First-principles data

DFT-HSE06 predicts that Na4LiI5 (Immm) has a cell volume (20 atoms) of 654.3 Å³.
SCAN predicts that Hf$_5$Si$_4$ (P4$_1$2$_1$2) has a volume of the unit cell (Z = 4) of 627.5 Å³.
DFT-r2SCAN gives BaGe$_2$NiRh (I$\bar{4}$m2) a unit cell volume (Z = 2) of 209.3 Å³.
DFT-r2SCAN predicts that vanadium disulfide (I$\bar{4}$2d) has a unit cell volume (Z = 4) of 290.0 Å³ and a volume per atom of 24.17 Å³.
DFT-PBEsol predicts that Bi$_2$GeO$_5$ (Cmc2$_1$) has a unit cell volume of 461.0 Å³, a number of formula units Z of 4 and a volume per atom of 14.41 Å³.
DFT-r2SCAN gives T′-La2CuO4 (I4/mmm) a unit cell volume (Z = 2) of 202.6 Å³ and a volume per atom of 14.47 Å³.
PET-OMat-S (machine-learned potential) predicts that Cd$_2$Mg$_2$NiZn (F222) has a volume of the conventional unit cell of 881.9 Å³, a number of formula units Z of 8 and a volume per atom of 18.37 Å³.
DFT-PBE predicts that tetragonal TbNi2BeSi (I4mm) has a volume of the conventional unit cell of 143.0 Å³ and a number of atoms in the cell of 10.